Calculated properties

According to DFT (r2SCAN), YAu2Ge [Cmcm] has a conventional cell volume (16 atoms) of 317.4 Å³ and a volume per atom of 19.84 Å³.
At the r2SCAN+rVV10 level, CuK₂S₄V [Fddd] shows a conventional cell volume (64 atoms) of 1532 Å³ and a volume per atom of 23.94 Å³.
At the DFT-PBEsol level, Sc2CoIn [P4/mmm] shows a conventional cell volume of 72.84 Å³ and a number of atoms in the cell of 4.
According to rSCAN, hexagonal-diamond Ge [P6₃/mmc] has a conventional cell volume (4 atoms) of 91.52 Å³ and a volume per atom of 22.88 Å³.
According to SevenNet-l3i5 (machine-learned potential), Sr2GeO4 [Ama2] has a conventional cell volume of 449.5 Å³ and a number of atoms in the cell of 28.
At the DFT (r2SCAN) level, Zr5C4N [Immm] shows a conventional cell volume of 257.6 Å³, a number of formula units Z of 2 and a volume per atom of 12.88 Å³.
According to HISS, As₂B₅N₂Sb [R3m] has a conventional cell volume (hexagonal axes) of 336.7 Å³ and a number of atoms in the cell of 30.
According to DFT (r2SCAN), O₂Zr [P4₂/nmc] has a conventional cell volume of 67.81 Å³ and a number of atoms in the cell of 6.